DFT results

formula & symmetry & functional & μ_Co [Bohr magnetons] & μ_Ru [Bohr magnetons] \\
\hline
V$_3$CoRu$_2$ & P4/mmm, tetragonal & DFT-r2SCAN & 1.58 & -0.06 \\